Calculated properties

With a dielectric-dependent hybrid+SOC, we obtain for the interface of β-In₀.₅Al₁.₅O₃ with β-Al₁.₂₅In₀.₅Ga₀.₂₅O₃ on β-Ga₂O₃(001) (remark: this method failed a lab check: barrier for holes) a band offset VBM(β-In0.5Al1.5O3) − VBM(β-Al1.25In0.5Ga0.25O3) of -0.155 eV.
Calculations on thortveitite (scandium disilicate) with SevenNet-0 (machine-learned potential) yield a ΔH_f of -3.21 eV atom⁻¹.
Calculations on Ta4Nb3 (P6/mmm) with PBEsol (remark: without LO-TO splitting) yield an ω_max(Γ) of 325 cm-1.
With r2SCAN+rVV10, we obtain for CsEuI2Cl (P4/mbm) a net magnetic moment μ of 0.00 μB per atom.
Calculations on magnesium silicon arsenide (110) [I4̄2d] grown on silver gallium sulfide (110) [I4̄2d], coincidence cell 2 with r2SCAN+rVV10 (remark: this method missed its lab check) yield a band offset VBM(MgSiAs₂) − VBM(AgGaS₂) of 0.62 eV and a band offset CBM(MgSiAs₂) − CBM(AgGaS₂) of 0.49 eV.
With r2SCAN, we obtain for YAl3N4 (Cm) a bulk modulus of 168 GPa.
Calculations on monoclinic NiHf₂ (C2/m, no. 12) with r2SCAN yield a reflectivity at 450 nm of 53 %, a reflectivity at 550 nm of 55 %, a reflectivity at 633 nm of 58 % and a reflectivity at 650 nm of 58 %.
With r2SCAN, we obtain for GdIrSi3 (I4mm) a ΔH_f of -0.83 eV atom⁻¹.
With HSE06, we obtain for rhombohedral Ti₄ScTe₈ (R3̄m, no. 166) a theoretical band gap of 0.00 eV.
Calculations on trigonal WPbBaO₆ (P312, no. 149) with r2SCAN yield a lowest optical phonon frequency at Γ (imaginary shown as negative) of 28.71 cm-1, an average electronic part of the relative permittivity of 4.521 and a n_avg (long-wavelength limit, mean over directions) of 2.126.
With HSE06, we obtain for the vacancy-Mo pair (V_In–Mo_In) in c-indium oxide (remark: at or just beyond a band edge in HSE06) an acceptor ionization energy (0/-) of 2.62 eV and a (0/-) CTL below the CBM of -0.02 eV.
Calculations on a neutral Se-site vacancy (site 1 of 2) in trigonal Zn₅Hg₃S₆Se₂ (P3m1, no. 156) (48-atom supercell, elemental reference states) with PBEsol yield an E_form of 0.54 eV.